{"formula": "CaMgBi2", "sg": "I4/mmm, no. 139", "xc": "r2SCAN+rVV10", "plasma frequency [eV]": 4.24, "r.m.s. Fermi speed [×10⁵ m/s]": 8.73, "electrical resistivity times electron MFP [×10⁻¹⁶ Ω m²]": 35.1, "smallest principal plasma frequency [eV]": 0.54, "Drude plasma energy (maximum over directions) [eV]": 5.18, "figure of merit ρλ along the optimal transport axis [×10⁻¹⁶ Ω m²]": 24.3}
{"formula": "La3Ga4Cl", "sg": "I4/mcm, no. 140", "xc": "r²SCAN", "plasma frequency [eV]": 2.61, "r.m.s. Fermi speed [×10⁵ m/s]": 4.54, "electrical resistivity times electron MFP [×10⁻¹⁶ Ω m²]": 34.4, "smallest principal plasma frequency [eV]": 2.48, "Drude plasma energy (maximum over directions) [eV]": 2.86, "figure of merit ρλ along the optimal transport axis [×10⁻¹⁶ Ω m²]": 28.5}
{"formula": "Pt8In2As", "sg": "P4/mmm, no. 123", "xc": "r²SCAN", "plasma frequency [eV]": 3.13, "r.m.s. Fermi speed [×10⁵ m/s]": 3.45, "electrical resistivity times electron MFP [×10⁻¹⁶ Ω m²]": 21.5, "smallest principal plasma frequency [eV]": 2.77, "Drude plasma energy (maximum over directions) [eV]": 3.30, "figure of merit ρλ along the optimal transport axis [×10⁻¹⁶ Ω m²]": 20.4}
{"formula": "Er5Ir4Si10", "sg": "P4/mbm", "xc": "r²SCAN", "plasma frequency [eV]": 2.91, "r.m.s. Fermi speed [×10⁵ m/s]": 4.03, "electrical resistivity times electron MFP [×10⁻¹⁶ Ω m²]": 25.1, "smallest principal plasma frequency [eV]": 1.98, "Drude plasma energy (maximum over directions) [eV]": 4.18, "figure of merit ρλ along the optimal transport axis [×10⁻¹⁶ Ω m²]": 13.0}
{"formula": "PtGe13Si17P", "sg": "Pm, no. 6", "xc": "r²SCAN", "plasma frequency [eV]": 1.09, "r.m.s. Fermi speed [×10⁵ m/s]": 3.82, "electrical resistivity times electron MFP [×10⁻¹⁶ Ω m²]": 187, "smallest principal plasma frequency [eV]": 0.34, "Drude plasma energy (maximum over directions) [eV]": 1.74, "figure of merit ρλ along the optimal transport axis [×10⁻¹⁶ Ω m²]": 85.2}
{"formula": "WRuRhPt", "sg": "Pmmm, no. 47", "xc": "r²SCAN", "plasma frequency [eV]": 5.32, "r.m.s. Fermi speed [×10⁵ m/s]": 4.44, "electrical resistivity times electron MFP [×10⁻¹⁶ Ω m²]": 8.67, "smallest principal plasma frequency [eV]": 5.13, "Drude plasma energy (maximum over directions) [eV]": 5.56, "figure of merit ρλ along the optimal transport axis [×10⁻¹⁶ Ω m²]": 8.61}
{"formula": "LaRh5SbP2", "sg": "P4/mmm, no. 123", "xc": "r²SCAN", "plasma frequency [eV]": 3.93, "r.m.s. Fermi speed [×10⁵ m/s]": 5.97, "electrical resistivity times electron MFP [×10⁻¹⁶ Ω m²]": 19.7, "smallest principal plasma frequency [eV]": 3.12, "Drude plasma energy (maximum over directions) [eV]": 5.17, "figure of merit ρλ along the optimal transport axis [×10⁻¹⁶ Ω m²]": 11.9}
{"formula": "La2IrZn2", "sg": "C2/m, no. 12", "xc": "r²SCAN", "plasma frequency [eV]": 3.04, "r.m.s. Fermi speed [×10⁵ m/s]": 3.54, "electrical resistivity times electron MFP [×10⁻¹⁶ Ω m²]": 20.2, "smallest principal plasma frequency [eV]": 2.57, "Drude plasma energy (maximum over directions) [eV]": 3.37, "figure of merit ρλ along the optimal transport axis [×10⁻¹⁶ Ω m²]": 17.5}